Simulation summary

According to DFT-r2SCAN, monoclinic Fe₃RhSb₈ [#10] has an atomic volume of 21 A^3/atom.